Calculated properties

[r2SCAN] Be13Th (#226): modulus of rigidity (G) = 127 GPa, elastic modulus (E) = 282 GPa, Poisson's ratio = 0.11, volumetric mass density = 4.18 g/cc, incompressibility K = 119 GPa, universal anisotropy index (5G_V/GR + KV/KR − 6) = 0.00; vs lab value: density = 4.1 g/cm³ (given as specific gravity)
[r2SCAN] RhGe4 (#152): modulus of rigidity (G) = 54 GPa, elastic modulus (E) = 140 GPa
[r2SCAN] Pt6NiFe2 (#69): modulus of rigidity (G) = 91.0 GPa, elastic modulus (E) = 242 GPa, Poisson's ratio = 0.33, volumetric mass density = 17.4 g/cc, incompressibility K = 240 GPa, universal anisotropy index (5G_V/GR + KV/KR − 6) = 0.48
[r2SCAN] Ga2PtTi (#123): modulus of rigidity (G) = 62.8 GPa, elastic modulus (E) = 166 GPa, Poisson's ratio = 0.32, volumetric mass density = 10.5 g/cc, incompressibility K = 158 GPa, universal anisotropy index (5G_V/GR + KV/KR − 6) = 0.15
[r2SCAN] Zn3TeS2 (#9): modulus of rigidity (G) = 32 GPa, elastic modulus (E) = 82 GPa
[r2SCAN] MgCuGa (Imma): modulus of rigidity (G) = 48.7 GPa, elastic modulus (E) = 124 GPa, Poisson's ratio = 0.27, volumetric mass density = 5.68 g/cc, incompressibility K = 88.5 GPa, universal anisotropy index (5G_V/GR + KV/KR − 6) = 0.42
[r2SCAN] Pd9CrV2 (#123): modulus of rigidity (G) = 70.8 GPa, elastic modulus (E) = 187 GPa, Poisson's ratio = 0.32, volumetric mass density = 10.5 g/cc, incompressibility K = 174 GPa, universal anisotropy index (5G_V/GR + KV/KR − 6) = 1.2
[r2SCAN] Ti2Cr2LaCa3O12 (#6): modulus of rigidity (G) = 102 GPa, elastic modulus (E) = 260 GPa
[r2SCAN+rVV10] In2Ca3As4 (#58): modulus of rigidity (G) = 33.5 GPa, elastic modulus (E) = 82.5 GPa, Poisson's ratio = 0.23, volumetric mass density = 4.70 g/cc, incompressibility K = 49.7 GPa, universal anisotropy index (5G_V/GR + KV/KR − 6) = 0.36; vs lab value: In2Ca3As4 (orthorhombic): density = 4.69 g/cm³ (calculated from X-ray cell)
[r2SCAN] MnFeIr2 (P4/mmm): modulus of rigidity (G) = 131 GPa, elastic modulus (E) = 331 GPa, Poisson's ratio = 0.26, volumetric mass density = 15.2 g/cc, incompressibility K = 233 GPa, universal anisotropy index (5G_V/GR + KV/KR − 6) = 0.76
[r2SCAN] SrSO3 (Pnma): modulus of rigidity (G) = 35.4 GPa, elastic modulus (E) = 89.4 GPa, Poisson's ratio = 0.26, volumetric mass density = 3.94 g/cc, incompressibility K = 61.6 GPa, universal anisotropy index (5G_V/GR + KV/KR − 6) = 0.32; vs lab value: SrSO3 (orthorhombic): density = 3.9 g/cm³
[r2SCAN] Sn2AlPd6 (#189): modulus of rigidity (G) = 34.9 GPa, elastic modulus (E) = 96.9 GPa, Poisson's ratio = 0.39, volumetric mass density = 10.3 g/cc, incompressibility K = 133 GPa, universal anisotropy index (5G_V/GR + KV/KR − 6) = 3.9